DFT results

[HSE06] Ba3Sc2O7 (space group I4/mmm): calculated gap of one spin = 5.85 eV
[HSE06] KTi3F9 (space group C2): calculated gap of one spin = 9.04 eV
[HSE06] Ca8Fe3N8 (space group C2/m): calculated gap of one spin = 1.75 eV
[HSE06] F6Fr2Rb3 (space group C2/m): calculated gap of one spin = 7.53 eV
[HSE06] Mn2O5Ta (space group Cmcm): calculated gap of one spin = 5.80 eV
[HSE06] AgMnO3 (space group Im-3): calculated gap of one spin = 1.36 eV
[HSE06] Eu2CrH6 (space group Fm-3m): calculated gap of one spin = 4.47 eV
[HSE06] Ba4LuO12Pt3 (space group C2/m): calculated gap of one spin = 3.87 eV
[HSE06] Th6BCl15 (space group Im-3m): calculated gap of one spin = 1.48 eV
[HSE06] K2PaPuSe4 (space group P2/m): calculated gap of one spin = 2.94 eV
[HSE06] Sc2HCl3 (space group C2/m): calculated gap of one spin = 1.54 eV
[HSE06] Ba2F7Zn (space group C2/c): calculated gap of one spin = 8.10 eV
[HSE06] Ag6SiF12 (space group R-3): calculated gap of one spin = 3.81 eV
[HSE06] Ca3LaTi4O12 (space group Pm): calculated gap of one spin = 4.43 eV
[HSE06] Cr4(P4O13)(PO4)(P2O7) (space group P-1): calculated gap of one spin = 5.40 eV
[HSE06] NaMn3Br8 (space group C2/m): calculated gap of one spin = 4.13 eV
[HSE06] Li3MnPu2Se6 (space group C2/m): calculated gap of one spin = 3.18 eV